ZnCu₂SiS₂Se₂ (Fmm2)
functional: HSE06
longest distance from Zn to its first shell of neighbours: 2.463 Å